First-principles data

crystal & symmetry & functional & elastic constant (C11) [GPa] & elastic constant (C12) [GPa] & elastic constant (C13) [GPa] & elastic constant (C33) [GPa] & elastic constant (C44) [GPa] & elastic constant (C14) [GPa] \\
\hline
Ca3Ni8In & R3m & DFT-r2SCAN & 184 & 81.1 & 73.8 & 193 & 47.5 & -8.7 \\